Simulation summary

CuZnVO4 (space group I212121), (110) surface by r2SCAN+U+rVV10 (remark: may be polar) => specific surface energy 0.94 J/m^2
Zr19Te20 (space group Pm), (10-3) surface by r2SCAN meta-GGA => specific surface energy 0.90 J/m^2
platinum telluride PtTe<sub>8</sub> (space group R-3, No. 148), (2-1-13) slab by r2SCAN+rVV10 => specific surface energy 0.30 J/m^2
La3Cu (space group Cmcm), (021) surface, ending in La over LaCu by r2SCAN meta-GGA => specific surface energy 0.90 J/m^2
Ca-Ag compound CaAg (space group Cmcm, No. 63), (1 1 0) slab, Ca termination above Ag by r2SCAN meta-GGA => specific surface energy 0.76 J/m^2
cesium triiodide (CsI<sub>3</sub>) (space group Pnma, No. 62), (1 0 1) slab by r2SCAN+rVV10 => specific surface energy 0.19 J/m^2
TbRu2P2 (space group I4/mmm, no. 139), (001)-oriented surface by r2SCAN meta-GGA => specific surface energy 1.24 J/m^2
Sc<sub>3</sub>SeS<sub>2</sub> (space group P6<sub>3</sub>/mmc, No. 194), (10-11) slab by DFT (PBEsol) => specific surface energy 0.95 J/m^2
manganese cobalt germanide Mn<sub>3</sub>Co<sub>4</sub>Ge<sub>6</sub> (space group Cmm2, No. 35), (0 1 0) slab by r2SCAN meta-GGA => specific surface energy 1.45 J/m^2
Ga2IrO6 (space group P312), (0001) surface by r2SCAN meta-GGA => specific surface energy 0.76 J/m^2
spinel zinc rhodium oxide, (1 0 0) slab by r2SCAN meta-GGA (remark: may be polar) => specific surface energy 1.91 J/m^2
V5C2 (space group C2/m), (131) surface by r2SCAN meta-GGA => specific surface energy 3.00 J/m^2
BeCP<sub>2</sub> (space group I-42d, No. 122), (1 0 2) slab by r2SCAN+rVV10 => specific surface energy 1.54 J/m^2
CuSc31Se32S16 (space group C2/m), (100) surface by r2SCAN meta-GGA => specific surface energy 1.18 J/m^2
barium yttrium platinum oxide BaY<sub>2</sub>PtO<sub>5</sub> (space group P4/mbm, No. 127), (1 0 1) slab, Y termination above O by r2SCAN meta-GGA => specific surface energy 1.34 J/m^2
TbNiGa (space group Pnma), (100) surface, ending in Tb over Ga by r2SCAN meta-GGA => specific surface energy 1.47 J/m^2